## SiO2 (space group P21/c)
DFT-r2SCAN results
centre of the most intense infrared absorption band: 1087 cm-1
integrated IR intensity (strongest peak): 575 km/mol
total infrared absorption intensity: 2459 km/mol
ω<sub>LO</sub>,max: 1255 cm-1

## tetragonal YScAl<sub>2</sub> (space group P4/mmm)
DFT-r2SCAN results
E<sub>form</sub>: -0.45 eV atom⁻¹

## Ga3AlN4 (space group P-43m), N on Al's site, in the growth that favours it most
r2SCAN with HSE06 band edges results
formation energy ΔE<sub>f</sub> with the Fermi level at the center of the bandgap: 8.88 eV

## rhombohedral SiBCP (space group R3m), (01-18) facet
r2SCAN+rVV10 results
remark: may be polar
surface formation energy: 2.42 J m-2

## triclinic CrPSe<sub>3</sub> (space group P-1)
r2SCAN+rVV10 results
electron occupation of the 3d subshell per chromium atom: 4.8
barycentre of the filled part of the Cr 3d band referenced to the valence band edge E<sub>v</sub>: -2.72 eV
electron occupation of the 3p subshell per phosphorus atom: 3.0
electron occupation of the 4p subshell per selenium atom: 4.4
barycentre of the filled part of the Se 4p band referenced to the valence band edge E<sub>v</sub>: -3.65 eV

## orthorhombic La<sub>2</sub>Ti<sub>2</sub>O<sub>7</sub> (lanthanum dititanate) (space group Cmc2<sub>1</sub>), holes in the valence band
HSE06 + SOC results
Seebeck coefficient S at T = 900 K and doping concentration 1e+18 cm⁻³: 820 μV K⁻¹
Seebeck coefficient S at T = 900 K and doping concentration 1e+19 cm⁻³: 622 μV K⁻¹
Seebeck coefficient S at T = 900 K and doping concentration 1e+20 cm⁻³: 424 μV K⁻¹
Seebeck coefficient S at T = 900 K and doping concentration 1e+21 cm⁻³: 230 μV K⁻¹

## Cs6RuF12 (space group R-3, rhombohedral)
DFT-r2SCAN results
m(Ru): 1.64 μB

## tetragonal NaAgC<sub>2</sub> (space group P4/mmm)
DFT-r2SCAN results
E<sub>form</sub>: 0.37 eV atom⁻¹